## V₂MoF₈ (space group C2/m), at 600 kelvin
r²SCAN+U results
κL along a in a single 100 nm grain: 2.3 W/(m K)
lattice contribution to the thermal conductivity along b within one grain of size 100 nm: 3.1 W/(m K)
c-axis lattice thermal conductivity of a single 100 nm grain: 2.1 W/(m K)

## Ba6TeSe3S2 (space group C2/m), at 300 K
r²SCAN+rVV10 results
κL along a in a single 100 nm grain: 1.8 W/(m K)
lattice contribution to the thermal conductivity along b within one grain of size 100 nm: 2.3 W/(m K)
c-axis lattice thermal conductivity of a single 100 nm grain: 2.1 W/(m K)

## Ba3Sr2CaTe6 (space group C2/m), at 300 K
r²SCAN+rVV10 results
κL along a in a single 100 nm grain: 3.0 W/(m K)
lattice contribution to the thermal conductivity along b within one grain of size 100 nm: 3.3 W/(m K)
c-axis lattice thermal conductivity of a single 100 nm grain: 3.2 W/(m K)

## HgZn3Se4 (space group Pmn21), at 300 K
r²SCAN+rVV10 results
κL along a in a single 100 nm grain: 1.7 W/(m K)
lattice contribution to the thermal conductivity along b within one grain of size 100 nm: 1.3 W/(m K)
c-axis lattice thermal conductivity of a single 100 nm grain: 1.6 W/(m K)

## ZnMnGa₄S₈ (space group C2), at 600 kelvin
DFT-r2SCAN results
κL along a in a single 100 nm grain: 2.6 W/(m K)
lattice contribution to the thermal conductivity along b within one grain of size 100 nm: 3.7 W/(m K)
c-axis lattice thermal conductivity of a single 100 nm grain: 2.4 W/(m K)

## HfTi₂Ni₄Sb₄ (space group I4̄2m), at 300 kelvin
DFT-r2SCAN results
κL along a in a single 100 nm grain: 4.7 W/(m K)
lattice contribution to the thermal conductivity along b within one grain of size 100 nm: 4.7 W/(m K)
c-axis lattice thermal conductivity of a single 100 nm grain: 4.5 W/(m K)

## ZrTiO₄ (space group P2/c), at 600 kelvin
DFT-r2SCAN results
κL along a in a single 100 nm grain: 3.3 W/(m K)
lattice contribution to the thermal conductivity along b within one grain of size 100 nm: 2.7 W/(m K)
c-axis lattice thermal conductivity of a single 100 nm grain: 3.8 W/(m K)

## InCrVF6 (space group P312), at 300 K
r²SCAN+U results
κL along a in a single 100 nm grain: 1.7 W/(m K)
lattice contribution to the thermal conductivity along b within one grain of size 100 nm: 1.7 W/(m K)
c-axis lattice thermal conductivity of a single 100 nm grain: 0.50 W/(m K)

## SrCaS₂ (space group P4/nmm), at 300 kelvin
r²SCAN+rVV10 results
κL along a in a single 100 nm grain: 7.2 W/(m K)
lattice contribution to the thermal conductivity along b within one grain of size 100 nm: 7.2 W/(m K)
c-axis lattice thermal conductivity of a single 100 nm grain: 3.6 W/(m K)

## Na₂BeGeO₄ (space group P2₁/c), at 300 kelvin
DFT-r2SCAN results
κL along a in a single 100 nm grain: 3.4 W/(m K)
lattice contribution to the thermal conductivity along b within one grain of size 100 nm: 2.8 W/(m K)
c-axis lattice thermal conductivity of a single 100 nm grain: 2.5 W/(m K)

## Ba4In2Te2S5 (space group P4/mbm), at 600 K
r²SCAN+rVV10 results
κL along a in a single 100 nm grain: 0.62 W/(m K)
lattice contribution to the thermal conductivity along b within one grain of size 100 nm: 0.62 W/(m K)
c-axis lattice thermal conductivity of a single 100 nm grain: 0.69 W/(m K)